DFT results

[r²SCAN] Ag4Bi2O5 (Pnna, #52): electron–LO-phonon coupling constant α_e = 2.10, e⁻ polaron binding energy = 82 meV, polaron-renormalized electron effective mass = 2.2 m0, average energy of the polar longitudinal-optic modes = 37 meV
[r²SCAN] Y6Mg5Ag (Cmmm, #65): d_NN(Y–Ag) = 3.20 Å, d_NN(Y–Mg) = 3.23 Å